SevenNet-0 (machine-learned potential) run on Mn6GeSn (space group Pm-3) finished: unit cell volume = 102.9 Å³, number of atoms in the cell = 8, volume per atom = 12.86 Å³
PBE+D3(BJ) run on chromium trioxide (space group Ama2) finished: unit cell volume (16 atoms) = 233.1 Å³
DFT-r2SCAN run on SrTcSbF (space group P4/nmm) finished: unit cell volume = 166.6 Å³, number of atoms in the cell = 8
r2SCAN+rVV10 run on Na2SnAs2 (space group Pna21) finished: unit cell volume = 535.8 Å³, number of formula units Z = 4
DFT-r2SCAN run on Ir-Ni-Ru compound Ir6NiRu (space group Cmmm) finished: unit cell volume = 220.8 Å³, number of formula units Z = 2, volume per atom = 13.80 Å³
DFT-r2SCAN run on LiBa4Lu3H6O6 (space group Im-3m) finished: unit cell volume (40 atoms) = 617.6 Å³
r2SCAN+rVV10 run on SrAs2O6 (space group P63/mcm) finished: unit cell volume = 221.9 Å³, number of formula units Z = 2
PET-MAD-S 1.6 (machine-learned potential) run on MgZn3O4 (space group P3m1) finished: unit cell volume = 94.40 Å³, number of formula units Z = 1